RuGe$_2$ in C2/m, at 15 GPa by r2SCAN meta-GGA -> longest distance from Ru to its first shell of neighbours 2.989 Å, change in volume -7.648 %